Crystal  Space group  Method  Unscreened plasma energy ħω_pl [eV]  vF,rms [×10⁶ m/s]  sum of the spin-up and spin-down DOS at the Fermi energy [per eV per atom]  Electron-phonon coupling parameter λep  Transport electron-phonon coupling constant  λtr-weighted median phonon energy [meV]
ErAu3  Pmmn  r2SCAN meta-GGA  5.0  0.76  0.32  0.33  0.33  8.0